DFT results

Ti₄IrGa in C2/m, #12 was studied in r2SCAN meta-GGA, where its hull distance equals 64 meV/atom, its cohesion energy equals 5.34 eV per atom, its density of states at the Fermi level equals 0.65 per eV per atom, its band value of the electronic specific heat coefficient equals 9.18 mJ/(mol K²), its density equals 7.97 g/cc and its formation energy with SOC equals -0.557 eV per atom. YAgZnAl in F-43m was studied in r2SCAN meta-GGA, where its hull distance equals 83 meV/atom, its cohesion energy equals 3.36 eV per atom, its density of states at the Fermi level equals 0.26 per eV per atom, its band value of the electronic specific heat coefficient equals 2.44 mJ/(mol K²) and its density equals 6.37 g/cc. Within r2SCAN meta-GGA, Ca₄In₂O in I4₁/amd, #141 is found to have a hull distance of 24 meV/atom, a cohesion energy of 3.55 eV per atom, a density of states at the Fermi level of 0.14 per eV per atom, a band value of the electronic specific heat coefficient of 2.31 mJ/(mol K²) and a density of 4.03 g/cc. Within r2SCAN meta-GGA, BaCu₄Ge₂ in Cmmm, #65 is found to have a hull distance of 72 meV/atom, a cohesion energy of 3.82 eV per atom, a density of states at the Fermi level of 0.40 per eV per atom, a band value of the electronic specific heat coefficient of 6.51 mJ/(mol K²) and a density of 6.87 g/cc. Within r2SCAN meta-GGA, Au₅Ge₂Bi₂ in C2/m, #12 is found to have a hull distance of 113 meV/atom, a cohesion energy of 3.16 eV per atom, a density of states at the Fermi level of 0.31 per eV per atom, a band value of the electronic specific heat coefficient of 6.57 mJ/(mol K²), a density of 11.98 g/cc and a formation energy with SOC of 0.112 eV per atom. Cs2TlF6 in Fm-3m was studied in r2SCAN meta-GGA, where its hull distance equals 73 meV/atom, its cohesion energy equals 3.20 eV per atom, its density of states at the Fermi level equals 0.84 per eV per atom, its band value of the electronic specific heat coefficient equals 17.82 mJ/(mol K²), its density equals 5.02 g/cc and its formation energy with SOC equals -2.218 eV per atom. CaNiPd in Imma, #74 was studied in r2SCAN meta-GGA, where its hull distance equals 21 meV/atom, its cohesion energy equals 4.04 eV per atom, its density of states at the Fermi level equals 0.65 per eV per atom, its band value of the electronic specific heat coefficient equals 4.62 mJ/(mol K²) and its density equals 6.73 g/cc. SrCuS₂ in P4/nmm, #129 was studied in r2SCAN meta-GGA, where its hull distance equals 77 meV/atom, its cohesion energy equals 4.20 eV per atom, its density of states at the Fermi level equals 0.31 per eV per atom, its band value of the electronic specific heat coefficient equals 2.92 mJ/(mol K²) and its density equals 4.23 g/cc.